Calculated properties

According to DFT-r2SCAN, LaScO2S in #99 has an elastic constant (C11) of 194 GPa, an elastic constant (C12) of 70.1 GPa, an elastic constant (C13) of 70.4 GPa, an elastic constant (C33) of 115 GPa, an elastic constant (C44) of 23.3 GPa and an elastic constant (C66) of 83.1 GPa.
According to DFT-r2SCAN, the (0001) PtRhO2 surface in #166 (slab: large) has an adsorption energy of H2O by r2SCAN of -1.32 eV, an adsorption energy of NH3 by r2SCAN of -2.12 eV and an adsorption energy of H2O less that of NH3 by r2SCAN of 0.80 eV.